First-principles data

PBE+D3(BJ) gives bismuth selenide (C2/c) a cell volume of 554.9 Å³ and a number of formula units Z of 4.